Formula  Space group  Theory  Result
MoNi9Ge2  P4/mmm, No. 123  r2SCAN  volume of the unit cell 134.9 Å³; number of formula units Z 1
LaCr3  P4/nmm, No. 129  r2SCAN  volume of the unit cell (Z = 4) 343.5 Å³; volume per atom 21.47 Å³